zinc-blende cadmium selenide (F$\bar{4}$3m) was studied in GGA-PBEsol, where its unit cell volume equals 225.9 Å³ and its number of formula units Z equals 4.

CoRuAg (I4mm) was studied in r²SCAN, where its cell volume equals 84.28 Å³ and its number of atoms in the cell equals 6.

Within GGA-PBEsol, In$_{2}$SbAsS$_{6}$ (Pmn2$_{1}$) is found to have a unit cell volume (Z = 2) of 462.9 Å³ and a volume per atom of 23.14 Å³.

Within MACE-MPA-0 (machine-learned potential), W$_{2}$RhAl (I4/mmm) is found to have a unit cell volume of 118.8 Å³ and a number of atoms in the cell of 8.